formula; symmetry; system; method; γ [mJ/(mol K²)]
Sc₆Co₃As₂P; C2; -; PBEsol+DMFT; 28.26
CuBeSe₂; I4̄2d; -; PBEsol+DMFT; 7.720
NbSi₂C₃; P3m1; -; PBEsol+DMFT; 9.942
L12 NbRu3; Pm-3m; -; PBEsol+DMFT; 11.780
L10 AuPd; -; -; PBEsol+DMFT; 2.680
FeAl; Cmcm; -; PBEsol+DMFT; 29.02
Ti2Co6B; Fm-3m; (111) surface, 4.2 Å film; PBEsol+DMFT; 125.46
RbCo₂Se₂; I4/mmm; -; PBEsol+DMFT; 35.020
NiPtAuZn; P4/mmm; 1 + 1 superlattice; PBEsol+DMFT; 19.608
HfV₂SiC₄; P3m1; -; PBEsol+DMFT; 9.912
TaNbFe₂Ni₄; P4/mmm; 1 + 1 superlattice; PBEsol+DMFT; 49.240
CaLaCo₄P₄; P4/mmm; (101) facet, 7.1 Å film; PBEsol+DMFT; 15.51
FeCo2Al3; P4/mmm; (101) surface, 8.0 Å film; PBEsol+DMFT; 45.498
NbGa; Cmcm; -; PBEsol+DMFT; 1.264
Ti₂VB₆; P6/mmm; -; PBEsol+DMFT; 7.020
FeNiAs; P6̄2m; -; PBEsol+DMFT; 40.05
IrRh2Co2Pt3; Fmmm; on the lattice of IrRh2Co2Ni3; PBEsol+DMFT; 42.920
Ti₃NbPt₂; P4/mmm; -; PBEsol+DMFT; 20.052
Hf₂TaMo₃; P4mm; -; PBEsol+DMFT; 15.570
Co₂Cu₂Al; R3̄m; (101̄1) facet, 4.4 Å film; PBEsol+DMFT; 55.95
LaRhGa₄Si₂; P4/mmm; -; PBEsol+DMFT; 4.512
Ni7Zn3; C2/m; (010) surface, 3.6 Å film; PBEsol+DMFT; 136.5
Ti3Co13; P-6m2; at 8 GPa; PBEsol+DMFT; 110.75
PtMn2Ni2; P4/n; 2 + 2 superlattice; PBEsol+DMFT; 50.55